Compound; Symmetry; Functional; Result; expt.
monoclinic CsInS2; C2/c; r²SCAN+rVV10; "energy above hull 0.0 meV/atom; cohesive energy 3.61 eV/atom; density 4.11 g/cm³"; -
Ba3EuPa2O9; C2; DFT (r2SCAN); "energy above hull 0.0 meV/atom; cohesive energy 6.62 eV/atom; density 7.41 g/cm³; formation energy with spin-orbit coupling -3.529 eV/atom"; -
trigonal BaMgCdBi2; P3m1; r²SCAN+rVV10; "energy above hull 0.0 meV/atom; cohesive energy 2.76 eV/atom; density 6.79 g/cm³; formation energy with spin-orbit coupling -0.652 eV/atom"; -
AcAgTeSe; R-3m; r²SCAN+rVV10; "energy above hull 59 meV/atom; cohesive energy 4.43 eV/atom; density 7.21 g/cm³; formation energy with spin-orbit coupling -1.368 eV/atom"; -
monoclinic C4H10O3S; P2_1/c; r²SCAN+rVV10; "energy above hull 179 meV/atom; cohesive energy 4.08 eV/atom; density 1.52 g/cm³"; -
monoclinic Rb2PaBr4Cl2; C2/m; r²SCAN+rVV10; "energy above hull 0.0 meV/atom; cohesive energy 3.95 eV/atom; density 4.33 g/cm³; formation energy with spin-orbit coupling -2.050 eV/atom"; -
monoclinic In2H2Te2SO11; C2/c; r²SCAN+rVV10; "energy above hull 0.0 meV/atom; cohesive energy 4.20 eV/atom; density 4.97 g/cm³; formation energy with spin-orbit coupling -1.447 eV/atom"; -
triclinic KGaSn2F8; P-1; DFT (r2SCAN); "energy above hull 20 meV/atom; cohesive energy 4.13 eV/atom; density 4.02 g/cm³; formation energy with spin-orbit coupling -2.691 eV/atom"; -
monoclinic Pb2ScPaO6; C2/m; DFT (r2SCAN); "energy above hull 66 meV/atom; cohesive energy 6.08 eV/atom; density 8.76 g/cm³; formation energy with spin-orbit coupling -2.721 eV/atom"; -
monoclinic Rb2PbP2O7; C2/c; DFT (r2SCAN); "energy above hull 8 meV/atom; cohesive energy 4.89 eV/atom; density 4.65 g/cm³; formation energy with spin-orbit coupling -2.281 eV/atom"; -
vimsite (CaB2O2(OH)4); -; DFT (r2SCAN); "energy above hull 1 meV/atom; cohesive energy 5.21 eV/atom; density 2.55 g/cm³"; density 2.54 g/cm³ (vimsite)
monoclinic Ba2Ti6O11N2; Cm; DFT (r2SCAN); "energy above hull 26 meV/atom; cohesive energy 6.56 eV/atom; density 4.68 g/cm³"; -
Cs3RbTl2H6; P-3m1; r²SCAN+rVV10; "energy above hull 0.0 meV/atom; cohesive energy 2.04 eV/atom; density 4.90 g/cm³; formation energy with spin-orbit coupling -0.219 eV/atom"; -
monoclinic K3Tl3OsO8; C2/m; DFT (r2SCAN); "energy above hull 51 meV/atom; cohesive energy 3.85 eV/atom; density 6.87 g/cm³; formation energy with spin-orbit coupling -1.184 eV/atom"; -
Ag2PbSnF8; P2/m; DFT (r2SCAN); "energy above hull 42 meV/atom; cohesive energy 3.72 eV/atom; density 6.29 g/cm³; formation energy with spin-orbit coupling -2.111 eV/atom"; -
trigonal KSrPuCl6; P-31c; r²SCAN+rVV10; "energy above hull 75 meV/atom; cohesive energy 4.16 eV/atom; density 3.30 g/cm³; formation energy with spin-orbit coupling -2.542 eV/atom"; -
monoclinic Cs2(AsF6)F2; C2/m; DFT (r2SCAN); "energy above hull 47 meV/atom; cohesive energy 3.47 eV/atom; density 3.34 g/cm³"; -
rhombohedral CaGe(SO4)3; R3c; DFT (r2SCAN); "energy above hull 4 meV/atom; cohesive energy 4.61 eV/atom; density 2.92 g/cm³"; -
orthorhombic YAgHfS4; Imma; DFT (r2SCAN); "energy above hull 0.0 meV/atom; cohesive energy 5.28 eV/atom; density 5.10 g/cm³; formation energy with spin-orbit coupling -1.678 eV/atom"; -
Na3La2PuSe6; C2/m; r²SCAN+rVV10; "energy above hull 1 meV/atom; cohesive energy 4.58 eV/atom; density 5.36 g/cm³; formation energy with spin-orbit coupling -1.922 eV/atom"; -
cubic Rb4CaZn3F12; Im-3m; DFT (r2SCAN); "energy above hull 4 meV/atom; cohesive energy 4.05 eV/atom; density 4.55 g/cm³"; -
CuZnF4; Cmmm; DFT (r2SCAN); "energy above hull 24 meV/atom; cohesive energy 3.67 eV/atom; density 5.02 g/cm³"; -
Rb2BrF; P4/nmm; r²SCAN+rVV10; "energy above hull 30 meV/atom; cohesive energy 3.43 eV/atom; density 3.54 g/cm³"; -
tetragonal K2PbNb2O7; I4/mmm; DFT (r2SCAN); "energy above hull 30 meV/atom; cohesive energy 5.60 eV/atom; density 5.56 g/cm³; formation energy with spin-orbit coupling -2.464 eV/atom"; -
Ra3Rh(CN)3; P63/m; DFT (r2SCAN); "energy above hull 0.0 meV/atom; cohesive energy 5.34 eV/atom; density 6.12 g/cm³; formation energy with spin-orbit coupling -0.635 eV/atom"; -
monoclinic Ba6PoSe5; C2/m; r²SCAN+rVV10; "energy above hull 19 meV/atom; cohesive energy 4.73 eV/atom; density 5.25 g/cm³; formation energy with spin-orbit coupling -2.272 eV/atom"; -
rhombohedral CaCr2HfO6; R3; r²SCAN+U; "energy above hull 69 meV/atom; density 6.27 g/cm³; formation energy with spin-orbit coupling -2.996 eV/atom"; -
monoclinic NaLi2Co(CO3)(PO4); P2_1; r²SCAN+U; "energy above hull 38 meV/atom; density 3.04 g/cm³"; -
monoclinic La12Co5Pd; C2/m; r²SCAN+rVV10; "energy above hull 121 meV/atom; cohesive energy 4.46 eV/atom; density 6.28 g/cm³"; -
monoclinic ZrNF; P2_1/c; DFT (r2SCAN); "energy above hull 0.0 meV/atom; cohesive energy 6.62 eV/atom; density 5.43 g/cm³"; -
Na2(NH3)8P3H3; P21/m; r²SCAN+rVV10; "energy above hull 0.0 meV/atom; cohesive energy 3.22 eV/atom; density 1.23 g/cm³"; -
triclinic MgCoP2O7; P-1; r²SCAN+U; "energy above hull 34 meV/atom; density 3.45 g/cm³"; -